Computed values

PBE run on HfMoN2 [P-6m2] finished: volume of the conventional unit cell (8 atoms) = 88.37 Å³